Calculated properties

Task: estimate the PBE+U result for MnCoSiO4 (Pnma).
Answer: cell volume (28 atoms) 317.8 Å³

Q: What does vdW-DF-cx give for lithium niobate (LiNbO3) (C2/m)?
A: The unit cell volume is 237.6 Å³ and the number of formula units Z is 4.

Q: What does GFN1-xTB (tight binding) give for In3P2As (P3m1)?
A: The volume of the conventional unit cell is 162.2 Å³ and the number of atoms in the cell is 6.

Q: What does hybrid DFT (HSE06) give for BaSr3Ti2O8 (Amm2)?
A: The unit cell volume (28 atoms) is 390.0 Å³ and the volume per atom is 13.93 Å³.

Task: estimate the optB88-vdW result for Ba4BiTe2Br (I4/mmm).
Answer: conventional cell volume 685.2 Å³ and number of atoms in the cell 16

Q: What does DFT-PBEsol give for MgZn3F8 (Immm)?
A: The unit cell volume (24 atoms) is 275.1 Å³ and the volume per atom is 11.46 Å³.

Task: estimate the r2SCAN+D4 result for Si3Br7 (R-3).
Answer: unit cell volume (hexagonal axes, 60 atoms) 1848 Å³ and volume per atom 30.80 Å³

Q: What does r2SCAN+rVV10 give for HfSnO4 (Cmmm)?
A: The unit cell volume is 147.2 Å³, the number of formula units Z is 2 and the volume per atom is 12.27 Å³.

Q: What does DFT (r2SCAN) give for TaIr (Pm-3m)?
A: The unit cell volume (2 atoms) is 32.54 Å³.

Task: estimate the DFT (r2SCAN) result for Mg2Ni3Rh (P63/mmc).
Answer: unit cell volume 161.8 Å³, number of atoms in the cell 12 and volume per atom 13.48 Å³

Q: What does DFT (r2SCAN) give for MgCuZn2Se4 (I-42m)?
A: The conventional cell volume is 368.0 Å³, the number of atoms in the cell is 16 and the volume per atom is 23.00 Å³.

Task: estimate the optB88-vdW result for Pb8SSe3Te4 (C2/m).
Answer: cell volume V 1055 Å³, number of atoms in the cell 32 and volume per atom 32.95 Å³